Calculated properties

We ran HSE06 on the (100) surface of MgAgCu (space group P4/nmm) (7.6 Å film) and found that its work function is 3.8 eV.
We ran HSE06 on the (001) surface plane of copper platinum antimonide CuPtSb (space group Cmce, orthorhombic) (12.9 Å film) and found that its work function is 4.7 eV.